DFT results

| compound | space group | system | functional | remark | result | experiment |
|---|---|---|---|---|---|---|
| Sr2LaSbO6 | R-3, no. 148 | - | r2SCAN shifted to the HSE06 gap | - | onset of direct absorption at 1 per μm 6.08 eV; theoretical onset above band gap 0.52 eV; onset of direct absorption at 10 per μm 6.38 eV; direct absorption at 589 nm 0.00 per μm; efficiency of an ideal solar cell 0.5 μm thick by direct absorption 0.0 % | - |
| MgIn2VO6 | P1 | - | r2SCAN+U | - | effective density of valence states at 300 K 2.7e+20 per cm³; distance to the next valence band of its spin 1.43 eV; distance to the valence top of the other spin 1.36 eV | - |
| BiCdSe2I | C2/m, no. 12 | valence-band holes | HSE06 with spin–orbit coupling | - | highest power factor over relaxation time (300 K) 20 ×10¹⁰ W/(m K² s); highest power factor over relaxation time (600 K) 44 ×10¹⁰ W/(m K² s); highest power factor over relaxation time (900 K) 59 ×10¹⁰ W/(m K² s) | - |
| 2H-WSe2 | P63/mmc | Cl on Se's site next to interstitial H | HSE06 | shallow levels aren't counted | highest stable charge 2 e; lowest stable charge -1 e | - |
| SrSn(PO4)2 | C2/m, no. 12 | - | HSE06 | - | theoretical band gap 5.8 eV | SrSn(PO4)2 (phase not stated): optical gap = 3.76 eV (UV absorption edge, UV-Vis absorption) |
| BaRh3B2 | P6/mmm, no. 191 | -2% (0001) biaxial strain | r²SCAN | - | strain normal to the (0001) plane 1.207 % | - |
| HgBe2ZnS2Se2 | Cmm2 | - | HSE06 | - | theoretical band gap 2.3 eV | - |
| La3Rh3Ga | Cmcm, no. 63 | - | r²SCAN | - | elastic constant (C44) 27.7 GPa; elastic constant (C55) 1.7 GPa; elastic constant (C66) 12.7 GPa | - |
| KNaNdTaO5 | P4/nmm, no. 129 | conduction electrons | r2SCAN with spin–orbit coupling | - | Seebeck coefficient at 300 K (doping 1e+18 per cm³) -488 μV/K; Seebeck coefficient at 300 K (doping 1e+19 per cm³) -292 μV/K; Seebeck coefficient at 300 K (doping 1e+20 per cm³) -119 μV/K; Seebeck coefficient at 300 K (doping 1e+21 per cm³) -23 μV/K | - |
| C9H9Br2CuN2 | C2/m, no. 12 | valence-band holes | r2SCAN with spin–orbit coupling | The undoped crystal's own electrons and holes change the coefficient by 10 μV/K or more up to 10¹⁹ per cm³ at 300 K, up to 10²¹ at 600 K and up to 10²¹ at 900 K, and the second set's often at heavier doping and lower temperature too. Those values, of which some even have their sign reversed, hang on the gap, and on giving electrons and holes the same relaxation time. r2SCAN usually makes a gap too narrow. HSE06 gives these bands a gap of 1.19 eV; The holes are so heavy that they may hop rather than move in bands, which the calculation assumes | Seebeck coefficient at 300 K (doping 1e+18 per cm³) -200 μV/K; Seebeck coefficient at 300 K (doping 1e+19 per cm³) 433 μV/K; Seebeck coefficient at 300 K (doping 1e+20 per cm³) 388 μV/K; Seebeck coefficient at 300 K (doping 1e+21 per cm³) 185 μV/K | - |
| CaZnPb | P6_3mc, no. 186 | - | r2SCAN with spin–orbit coupling | The undoped crystal's own electrons and holes change the coefficient by 10 μV/K or more up to 10²⁰ per cm³ at 300 K, up to 10²⁰ at 600 K and up to 10²¹ at 900 K, and the second set's often at heavier doping and lower temperature too. Those values, of which some even have their sign reversed, hang on the overlap, and on giving electrons and holes the same relaxation time. r2SCAN can close a real gap. HSE06 gives these bands no gap | undoped Seebeck coefficient with scattering by density of states (300 K) 3 μV/K; undoped Seebeck coefficient with scattering by density of states (600 K) 5 μV/K; undoped Seebeck coefficient with scattering by density of states (900 K) 9 μV/K | - |
| K3FeSe3 | P2_1/c, no. 14 | - | r2SCAN+rVV10 | - | formation energy -1.1 eV per atom | - |
| CoFe2PaO6 | Pc, no. 7 | - | r2SCAN+U | - | field gradient Vzz (Co) 8.34 ×10²¹ V/m²; field gradient's asymmetry (Co) 0.58; quadrupole coupling size (Co) 84.7 MHz; highest NQR line (Co) 17.5 MHz | - |
| tetragonal Si3Ge(112) [diamond structure (110)] on top of cubic SiGe(110) | - | - | HSE06 | not checked against measurements | valence offset (film less substrate) -0.20 eV; conduction offset (film less substrate) -0.38 eV | - |
| L12 HfIr3(100) grown on cubic YN(100) | - | - | r2SCAN+rVV10 | - | shortest distance across 2.29 Å; interface dipole 1.92 eV | - |
| ordered MgGe0.5Si0.5N2 | Pmn2_1, no. 31 | - | r²SCAN | - | bulk modulus 174 GPa | - |